Computed values

With r2SCAN+rVV10, we obtain for HfZnF<sub>6</sub> (space group R-3) a cell volume per atom of 13.3 A^3/atom.
Calculations on antisite S on the Hg sublattice (S<sub>Hg</sub>) in ZnHg<sub>3</sub>S<sub>4</sub> (space group P-43m) with HSE06 yield an ε(2+/+) − E<sub>v</sub> of 0.01 eV, an E<sub>c</sub> − ε(2+/+) of 1.03 eV, an ε(+/0) − E<sub>v</sub> of 0.54 eV and an E<sub>c</sub> − ε(+/0) of 0.50 eV.
With r2SCAN, we obtain for Al<sub>2</sub>InCa<sub>8</sub> (space group Immm) a plasma energy of 2.01 eV, an rms electron group velocity at E<sub>F</sub> of 3.57 ×10⁵ m/s, a figure of merit ρ<sub>0λ</sub> of 46.2 ×10⁻¹⁶ Ω m², a smallest intraband plasma frequency of 1.65 eV, a largest principal value of ω<sub>p</sub> of 2.23 eV and a product of bulk resistivity and mean free path (ρ<sub>0λ</sub>) along the optimal axis of 37.7 ×10⁻¹⁶ Ω m².
With r2SCAN, we obtain for SrRu3O9 (space group P21/m) a cell volume per atom of 12.2 A^3/atom.
Calculations on Ba4RhSbO8 (space group Cmmm) with r2SCAN yield a mean phonon frequency ⟨ω⟩ for Ba atoms of 111 cm-1, a mean phonon frequency ⟨ω⟩ for Rh atoms of 227 cm-1, a mean phonon frequency ⟨ω⟩ for Sb atoms of 242 cm-1 and a mean phonon frequency ⟨ω⟩ for O atoms of 361 cm-1.
With r2SCAN, we obtain for α-quartz GeO<sub>2</sub> an average atomic basin volume of germanium from Bader analysis of 7.7 Å³ and an average atomic basin volume of oxygen from Bader analysis of 16.6 Å³.
Calculations on SrBa<sub>3</sub>O<sub>4</sub> (space group Pm-3m) with PBEsol yield a cell volume per atom of 19.8 A^3/atom.
Calculations on AlPt<sub>4</sub>La<sub>2</sub>Ge<sub>3</sub> (space group P-4m2) with r2SCAN yield an average atomic basin volume of lanthanum from Bader analysis of 20.9 Å³, an average atomic basin volume of platinum from Bader analysis of 24.6 Å³, an average atomic basin volume of aluminum from Bader analysis of 7.4 Å³ and an average atomic basin volume of germanium from Bader analysis of 15.6 Å³.
With r2SCAN shifted to the HSE06 gap, we obtain for RbKZnH4 (space group Cmcm) an index of refraction for a-polarized light (589 nm) of 1.71, a refractive index at 589 nm for light polarized along b of 1.72 and an index of refraction for c-polarized light (589 nm) of 1.71.
Calculations on MnPuO4 (space group Cmmm) with HSE06 yield a largest magnitude of the magnetisation integrated over one Mn-centred atomic sphere of 3.36 μB, a largest magnitude of the magnetisation integrated over one Pu-centred atomic sphere of 2.79 μB and a largest magnitude of the magnetisation integrated over one O-centred atomic sphere of 0.13 μB.
With r2SCAN, we obtain for BaGaH5 (space group P21) a dominant Raman mode frequency of 1871 cm-1, a % of total integrated Raman intensity in the dominant peak of 25, a scattering efficiency per unit path length and solid angle of the strongest Raman peak of 430 ×10⁻⁹ per cm per sr, a Raman efficiency (total) of 1800 ×10⁻⁹ per cm per sr and an average high-frequency dielectric constant ε<sub>∞</sub> of 3.71.
Calculations on VOF (space group Pnma) with r2SCAN+U yield a Curie temperature of 63 K, a mean-field ordering temperature of 87 K, an asymptotic Curie temperature of 87 K, a width of the magnon spectrum of 44 meV, a spin-wave exchange stiffness D of 37 meV Å² and an exchange stiffness parameter of 1.0 pJ/m. In the lab, VOF (rutile, P42/mnm) shows a Curie-Weiss temperature of -10 K.
With r2SCAN + SOC, we obtain for positive charge carriers (holes) in SnMgYb (space group P-62m) (remark: The undoped crystal's own electrons and holes change the coefficient by 10 μV/K or more up to 10²¹ per cm³ at 300 K, up to 10²¹ at 600 K and up to 10²¹ at 900 K, and the second set's often at heavier doping and lower temperature too. Those values, of which some even have their sign reversed, hang on the overlap, and on giving electrons and holes the same relaxation time. r2SCAN can close a real gap; The holes are so heavy that they may hop rather than move in bands, which the calculation assumes) a thermopower S with 1e+18 carriers/cm³ at 900 K of -91 μV K⁻¹, a thermopower S with 1e+19 carriers/cm³ at 900 K of -91 μV K⁻¹, a thermopower S with 1e+20 carriers/cm³ at 900 K of -92 μV K⁻¹ and a thermopower S with 1e+21 carriers/cm³ at 900 K of -100 μV K⁻¹.
With r2SCAN+U shifted to the HSE06 gap, we obtain for Ni2GaSbO6 (space group R3) an optical absorption edge at 1 μm⁻¹ (direct transitions only) of 3.79 eV, a calculated onset energy in excess of the band gap E<sub>g</sub> of 0.65 eV, an optical absorption edge at 10 μm⁻¹ (direct transitions only) of 4.82 eV, a coefficient of direct absorption for 589 nm light of 0.00 per μm and a theoretical maximum power conversion efficiency of a 0.5 μm thick solar cell from direct absorption of 1.1 %.
With r2SCAN, we obtain for Ag2AuGa8 (space group C2/m) a Ga 4p electron count per atom (filled states) of 2.0 and an occupied Ga 4p band center relative to the Fermi level of -4.03 eV.
With r2SCAN, we obtain for Zr<sub>5</sub>C<sub>4</sub>N (space group Immm) an orbital-resolved DOS at E<sub>F</sub> for Zr 4d (eV⁻¹ per Zr atom) of 0.19, an orbital-resolved DOS at E<sub>F</sub> for C 2p (eV⁻¹ per C atom) of 0.14 and an orbital-resolved DOS at E<sub>F</sub> for N 2p (eV⁻¹ per N atom) of 0.081.
With HSE06, we obtain for Be<sub>6</sub>S<sub>5</sub>O (space group P31m) (+0.8% biaxial strain in the (0001) plane) a calculated E<sub>gap</sub> of 4.52 eV.
With r2SCAN+rVV10 with HSE06 band edges, we obtain for lithium telluride (110) contacted by Ti<sub>3</sub>B<sub>4</sub>(001), fit 2 (remark: this method failed a lab check: a barrier's change between two metals on one substrate) an electron Schottky barrier of 0.585 eV and a hole Schottky barrier of 2.33 eV.
Calculations on Al<sub>5</sub>Ag<sub>4</sub>Ba<sub>2</sub>Li (space group Amm2) with r2SCAN yield an absorption cross section per unit volume of a small sphere in water from 400 to 700 nm of 17 μm²/μm³ and an absorption cross section per unit volume of a small sphere in water from 700 to 1350 nm of 5.1 μm²/μm³.
Calculations on electrons in Ba2HfO4 (space group I4/mmm) with HSE06 + SOC yield a thermopower S with 1e+18 carriers/cm³ at 900 K of -612 μV K⁻¹, a thermopower S with 1e+19 carriers/cm³ at 900 K of -416 μV K⁻¹, a thermopower S with 1e+20 carriers/cm³ at 900 K of -239 μV K⁻¹ and a thermopower S with 1e+21 carriers/cm³ at 900 K of -121 μV K⁻¹.
With r2SCAN+rVV10 with HSE06 band edges, we obtain for R-3m NiBr2(0001) on F-43m BeTe(110) an E<sub>v</sub>(NiBr<sub>2</sub>) - E<sub>v</sub>(BeTe) of -1.76 eV and an E<sub>c</sub>(NiBr<sub>2</sub>) - E<sub>c</sub>(BeTe) of -0.86 eV.
With HSEsol, we obtain for In<sub>3</sub>Cu<sub>2</sub>La (space group P6/mmm) a lowest ω<sub>opt</sub>(Γ) (< 0 if imaginary) of 39.99 cm-1.
With r2SCAN, we obtain for Ru3Al2Ge (space group Cmmm) an aluminum electric field gradient (V<sub>zz</sub>) of 0.35 ×10²¹ V/m², a quadrupole asymmetry parameter for aluminum of 0.98, a magnitude of e²qQ/h at the Al site of 1.25 MHz, a highest pure quadrupole resonance frequency of aluminum of 0.330 MHz, a germanium electric field gradient (V<sub>zz</sub>) of -2.44 ×10²¹ V/m² and a quadrupole asymmetry parameter for germanium of 0.71.
With r2SCAN, we obtain for CuNi<sub>3</sub> (space group P-6m2) a bulk modulus B<sub>0</sub> of 195 GPa.
With PET-MAD-S 1.6 (machine-learned potential), we obtain for InB3As2Sb2 (space group P-4m2) (on the lattice of InB3P2Sb2) a lowest ω<sub>opt</sub>(Γ) (< 0 if imaginary) of 65.14 cm-1.
With r2SCAN, we obtain for TaPt6Sn (space group P4/mmm) a cell volume per atom of 16.0 A^3/atom.
Calculations on NiSc<sub>2</sub>Si<sub>3</sub> (space group Fmmm) with r2SCAN yield a shear modulus of 75.9 GPa, a Young's modulus of elasticity of 187 GPa, a Poisson's ratio of 0.24, a ρ<sub>calc</sub> of 3.97 g/cm^3, a bulk modulus under hydrostatic loading of 110 GPa and a universal anisotropy index A^U of 0.38.
With r2SCAN, we obtain for BiNF<sub>3</sub> (space group C2/c) an effective hole mass along a direction 11° from the a axis of 2.5 mₑ, an effective mass of holes at 11° to the ab-plane normal of 3.9 mₑ and an effective hole mass parallel to b of 6.6 mₑ.
With HSE06, we obtain for ThH2Br2 (space group R-3m) a calculated single-layer band gap of 3.82 eV.
Calculations on I41/amd LuPO4(100) on P42/mnm TiO2(110) with r2SCAN+rVV10 with HSE06 band edges yield an E<sub>v</sub>(LuPO<sub>4</sub>) - E<sub>v</sub>(TiO<sub>2</sub>) of -1.24 eV and an E<sub>c</sub>(LuPO<sub>4</sub>) - E<sub>c</sub>(TiO<sub>2</sub>) of 3.68 eV.
Calculations on LaSF (space group Pnma) with r2SCAN yield an E<sub>f</sub> of -3.32 eV atom⁻¹.
With r2SCAN, we obtain for Rb<sub>2</sub>ZrI<sub>6</sub>O<sub>18</sub> (space group R-3) (at 600 K) a median mean free path of heat carriers of 5.2 nm, a thermal-conductivity-weighted median phonon group velocity of 1.8 km/s and a median relaxation time τ of the heat carriers of 2.6 ps.